DFT results

Cu₁.₅Co₀.₅MnSn [Fm3̄m, #225], chemically disordered alloy; r2SCAN; average magnitude of the local Co spin moment (atomic spheres): 1.54 Bohr magnetons; average magnitude of the local Mn spin moment (atomic spheres): 3.86 Bohr magnetons
Sc0.5Mn0.5B2 [P6/mmm], random alloy; r2SCAN; average magnitude of the local Mn spin moment (atomic spheres): 3.18 Bohr magnetons
FeRhMnAl [I4mm, #107], chemically disordered alloy; r2SCAN; average magnitude of the local Fe spin moment (atomic spheres): 2.55 Bohr magnetons; average magnitude of the local Rh spin moment (atomic spheres): 0.06 Bohr magnetons; average magnitude of the local Mn spin moment (atomic spheres): 3.57 Bohr magnetons
Fe₀.₇₅V₁.₂₅O₃ [R3̄c, #167], chemically disordered alloy; r2SCAN+U; average magnitude of the local V spin moment (atomic spheres): 1.43 Bohr magnetons; average magnitude of the local Fe spin moment (atomic spheres): 3.86 Bohr magnetons; average magnitude of the local O spin moment (atomic spheres): 0.09 Bohr magnetons
Sc₀.₇₅Bi₀.₂₅FeO₃ [R3c, #161], chemically disordered alloy; r2SCAN+U; average magnitude of the local Fe spin moment (atomic spheres): 3.89 Bohr magnetons
Gd0.75Y0.25TaO4 [C2/c], random alloy; r2SCAN; average magnitude of the local Gd spin moment (atomic spheres): 6.87 Bohr magnetons
FeZr₀.₅Sn₁.₅ [I4/mcm, #140], chemically disordered alloy; r2SCAN; average magnitude of the local Fe spin moment (atomic spheres): 2.44 Bohr magnetons
FeNiMnAl [I4/mmm, #139], chemically disordered alloy; r2SCAN; average magnitude of the local Fe spin moment (atomic spheres): 2.51 Bohr magnetons; average magnitude of the local Ni spin moment (atomic spheres): 0.66 Bohr magnetons; average magnitude of the local Mn spin moment (atomic spheres): 3.40 Bohr magnetons; average magnitude of the local Al spin moment (atomic spheres): 0.09 Bohr magnetons
Mn₀.₅Cr₀.₅Au₄ [I4/m, #87], chemically disordered alloy; r2SCAN; average magnitude of the local Cr spin moment (atomic spheres): 3.76 Bohr magnetons; average magnitude of the local Mn spin moment (atomic spheres): 4.30 Bohr magnetons
Ni0.125Cu0.875WO4 [P2/c], random alloy; r2SCAN+U (remark: The cell didn't keep the structure that is given, since it was strained by 6%, so its values are those of a distorted form); average magnitude of the local Cu spin moment (atomic spheres): 0.69 Bohr magnetons; average magnitude of the local Ni spin moment (atomic spheres): 1.69 Bohr magnetons
FeInO3 [R-3c], random alloy; r2SCAN+U; average magnitude of the local Fe spin moment (atomic spheres): 3.94 Bohr magnetons; average magnitude of the local O spin moment (atomic spheres): 0.08 Bohr magnetons
Sc₀.₇₅Mn₀.₂₅Pd [Pm3̄m, #221], chemically disordered alloy; r2SCAN; average magnitude of the local Mn spin moment (atomic spheres): 4.26 Bohr magnetons